First-principles data

[DFT-r2SCAN] WNi₂Ir (No. 59): calculated band gap E_g = 0.0 eV
[DFT-r2SCAN] ThCo₂Si₂ (No. 139): theoretical density = 8.63 g/cm³, E_compound − E_competing phases = -115 meV per atom, cohesive energy = 5.67 eV per atom, density of states at the Fermi level = 0.52 per eV per atom
[r²SCAN+rVV10] Ta₅C₂PCl (No. 164): calculated band gap E_g = 0.0 eV
[DFT-r2SCAN] Ni₂O₂F (No. 12) (remark: the magnetic order is undecided): net magnetization = 0.4 Bohr magnetons per atom
[r²SCAN+rVV10] AuAlS₂ (No. 154): theoretical density = 5.83 g/cm³, E_compound − E_competing phases = 82 meV per atom, cohesive energy = 4.19 eV per atom
[r²SCAN+U+rVV10] Mn₂FeCl₆ (No. 58): largest atomic magnetic moment = 4.47 μB, magnetization = 0.00 T, ferromagnetic stabilization energy relative to the lowest competing magnetic order = -35 meV per magnetic atom
[the learned potential PET-MAD, at its own relaxed structure and not DFT's] HfBeBi (Cmcm): MLIP-relaxed volume = 21.42 Å3/atom, formation energy from a machine learning potential at its own optimized geometries = -0.266 eV per atom, MLIP energy above competing phases (MLIP-relaxed structures) = -19 meV per atom
[r²SCAN+rVV10] La₂GeI₂ (No. 164): theoretical density = 5.33 g/cm³, E_compound − E_competing phases = -14 meV per atom, cohesive energy = 4.57 eV per atom
[r²SCAN, for the best-conducting or the mean polarisation] Y₂CuO₂ (No. 139): lowest plasmon energy ħω_p (highest-conductivity or averaged polarization) = 1.98 eV
[the Bethe-Salpeter equation (on r²SCAN's bands)] Lu2O2S (P-3m1): S_1 exciton binding energy (BSE) = 0.228 eV, E(first non-dark singlet) − E(S_1) = 117 meV
[DFT-PBE] BaTiO₃ (barium titanium oxide) (No. 87), (001)-plane biaxial strain: +1%: calculated band gap E_g = 2.7 eV; vs experiment: BaTiO3 (P4mm): band gap = 3.3 eV (n-type)
[DFT-r2SCAN] Nd2Si2O7 (C2/m): theoretical density = 4.87 g/cm³, E_compound − E_competing phases = 45 meV per atom; vs experiment: Nd2Si2O7 (type A (tetragonal), P41): density = 5.38 g/cm³ (293 K, pyknometer)